{"formula": "beta-Ga2O3", "case": "complex formed by a Cl atom occupying an O lattice site and a C atom occupying an O lattice site", "xc": "r²SCAN", "remark": "C_O–Cl_O(+5) may not be converged; the host may rearrange around C_O–Cl_O(+5)", "binding energy E_b for (C(O)-Cl(O))^{5+} from C(O)^{4+} + Cl(O)^{1+} (energy cost of separating the pair) [eV]": -0.98}
{"formula": "Y4Sc", "sg": "I4/m", "xc": "r²SCAN+SOC", "average volume per atom [Å3/atom]": 31.5}
{"formula": "Rh3Cu5", "sg": "R-3m", "xc": "r²SCAN", "unscreened intraband plasma energy [eV]": 5.32, "minimum unscreened ħω_p over polarizations [eV]": 4.90, "plasmonic figure of merit −ε′/ε″ at 633 nm": 0.70, "solar absorptance α_s (opaque) [%]": 27, "visible transmittance T_vis at a film thickness of 10 nm [%]": 20, "energy width ΔE of the hyperbolic window [eV]": 0.00}
{"formula": "tetragonal CrZn8", "sg": "I4/mmm", "xc": "PBEsol", "ρ(300 K) [micro-ohm cm]": 12.0}
{"formula": "Cd2ZnSe2S", "sg": "Cmc21", "xc": "r²SCAN and r²SCAN+rVV10", "largest electro-optic tensor element r_ij [pm/V]": 2.83, "largest EO figure of merit n³r [pm/V]": 42.3, "largest n³r divided by the dielectric constant along the field [pm/V]": 4.34}
{"formula": "PtGe2", "sg": "Pnnm", "case": "at 600 K", "xc": "r²SCAN", "3rd-order/2nd-order force ratio in percent for thermal displacements with classical statistics": 28, "percent of heat-carrying phonon scattering due to four-phonon processes": 12, "percentage of lattice thermal conductivity from wave-like tunnelling": 3}
{"formula": "Sr3Ag4Ge4", "sg": "Immm", "xc": "r²SCAN", "resistivity–mean free path product along the worst axis [×10⁻¹⁶ Ω m²]": 23.8}
{"formula": "triclinic C4H6O2S4", "sg": "P-1", "xc": "r²SCAN+rVV10", "calculated E_g^dir [eV]": 3.72}
{"formula": "wolframite-type MnMoO4", "sg": "P2/c", "xc": "SCAN", "magnetization M [Bohr magnetons per atom]": 0.83}
{"formula": "rhombohedral InGaSSe2", "sg": "R3m", "case": "free-standing 2D crystal, 3-layer", "xc": "r²SCAN+D3(BJ)", "remark": "doubtful", "work function [eV]": 3.56}
{"formula": "orthorhombic Y2Zn3Ge4", "sg": "Cmce", "xc": "r²SCAN", "ω_p [eV]": 4.39, "√⟨v_F²⟩ [×10⁵ m/s]": 6.67, "interconnect figure of merit ρλ [×10⁻¹⁶ Ω m²]": 18.5, "minimum plasma energy ħω_p [eV]": 2.74, "plasma frequency along the direction where it is highest [eV]": 5.87, "best-axis ρλ [×10⁻¹⁶ Ω m²]": 11.1}
{"formula": "ScNi3", "sg": "R-3m", "xc": "r²SCAN", "Sc 3d projected DOS at the Fermi level (states/eV per Sc atom)": 0.49, "Ni 3d projected DOS at the Fermi level (states/eV per Ni atom)": 0.74}
{"formula": "triclinic Cu2ZnGeS4", "sg": "P1", "xc": "r²SCAN", "relative energy vs. I-42m ordering [meV per atom]": 5.662}
{"formula": "monoclinic La4MgGa", "sg": "Pm", "xc": "r²SCAN", "V_zz at the Mg nucleus [×10²¹ V/m²]": 0.71, "electric field gradient asymmetry η at the magnesium nucleus": 0.89, "unsigned quadrupole coupling constant (QCC) of Mg [MHz]": 3.42, "highest NQR transition frequency for Mg [MHz]": 0.920, "V_zz at the Ga nucleus [×10²¹ V/m²]": 6.86, "electric field gradient asymmetry η at the gallium nucleus": 0.07}
{"formula": "tetragonal ZrMoO4", "sg": "I4_1/amd", "xc": "TM", "remark": "doubtful: it includes the strain energy of another functional's geometry", "formation energy from the elements [eV per atom]": -2.63}
{"formula": "monoclinic BiInTeS2", "sg": "P2_1/m", "xc": "r²SCAN+rVV10 with HSE06 band edges", "n-type doping limit below the CBM [eV]": 0.16}